Formula & Symmetry & Theory & Result \\
\hline
Al$_{4}$Ag$_{2}$Sc$_{3}$ & C2/m, no. 12 & DFT (r2SCAN) & mean atoms-in-molecules (AIM) charge on Sc 1.46 e; mean atoms-in-molecules (AIM) charge on Ag -1.87 e; mean atoms-in-molecules (AIM) charge on Al -0.16 e \\
RuFe$_{3}$Y$_{2}$ & P6$_{3}$/mmc, no. 194 & DFT (r2SCAN) & mean atoms-in-molecules (AIM) charge on Y 1.46 e; mean atoms-in-molecules (AIM) charge on Fe -0.48 e; mean atoms-in-molecules (AIM) charge on Ru -1.48 e \\
C$_{7}$H$_{8}$N$_{2}$O & C2/c, no. 15 & r2SCAN+rVV10 & mean atoms-in-molecules (AIM) charge on C 0.41 e; mean atoms-in-molecules (AIM) charge on H 0.13 e; mean atoms-in-molecules (AIM) charge on O -1.25 e; mean atoms-in-molecules (AIM) charge on N -1.35 e \\
InNaGeTe$_{4}$ & I$\bar{4}$, no. 82 & r2SCAN+rVV10 & mean atoms-in-molecules (AIM) charge on Na 0.84 e; mean atoms-in-molecules (AIM) charge on In 0.79 e; mean atoms-in-molecules (AIM) charge on Ge 0.45 e; mean atoms-in-molecules (AIM) charge on Te -0.52 e \\
Sc3Hg4Cd & R-3m & DFT (r2SCAN) & mean atoms-in-molecules (AIM) charge on Sc 1.56 e; mean atoms-in-molecules (AIM) charge on Hg -1.19 e; mean atoms-in-molecules (AIM) charge on Cd 0.11 e \\
TaCr$_{3}$Na$_{3}$Se$_{8}$ & R$\bar{3}$m, no. 166 & DFT (r2SCAN) & mean atoms-in-molecules (AIM) charge on Na 0.86 e; mean atoms-in-molecules (AIM) charge on Cr 1.27 e; mean atoms-in-molecules (AIM) charge on Ta 1.90 e; mean atoms-in-molecules (AIM) charge on Se -1.03 e \\
Nb$_{4}$Ti$_{3}$BaO$_{17}$ & Cmcm, no. 63 & DFT (r2SCAN) & mean atoms-in-molecules (AIM) charge on Ba 1.70 e; mean atoms-in-molecules (AIM) charge on Ti 2.36 e; mean atoms-in-molecules (AIM) charge on Nb 2.90 e; mean atoms-in-molecules (AIM) charge on O -1.20 e \\
InPtPd$_{2}$Ba$_{8}$ & P2/m, no. 10 & DFT (r2SCAN) & mean atoms-in-molecules (AIM) charge on Ba 0.94 e; mean atoms-in-molecules (AIM) charge on Pd -1.78 e; mean atoms-in-molecules (AIM) charge on Pt -1.93 e; mean atoms-in-molecules (AIM) charge on In -2.07 e \\
Fe$_{2}$FrCl$_{6}$ & C2, no. 5 & r2SCAN+U+rVV10 & mean atoms-in-molecules (AIM) charge on Fr 0.91 e; mean atoms-in-molecules (AIM) charge on Fe 1.45 e; mean atoms-in-molecules (AIM) charge on Cl -0.64 e \\
Ga$_{4}$RuSr & Pmma, no. 51 & DFT (r2SCAN) & mean atoms-in-molecules (AIM) charge on Sr 1.34 e; mean atoms-in-molecules (AIM) charge on Ru -1.01 e; mean atoms-in-molecules (AIM) charge on Ga -0.08 e \\
ScY$_{2}$ & R3m, no. 160 & DFT (r2SCAN) & mean atoms-in-molecules (AIM) charge on Y 0.15 e \\
Na2InNpSe4 & P2/m & r2SCAN+rVV10 & mean atoms-in-molecules (AIM) charge on Na 0.85 e; mean atoms-in-molecules (AIM) charge on In 1.23 e; mean atoms-in-molecules (AIM) charge on Np 1.80 e; mean atoms-in-molecules (AIM) charge on Se -1.18 e \\